r²SCAN run on Ca4LaZn5 (space group P4/mmm) finished: spin wave (SW) bandwidth W_SW = 231 meV
r²SCAN run on Zr3Fe2Zn3 (space group P-62m) finished: spin wave (SW) bandwidth W_SW = 594 meV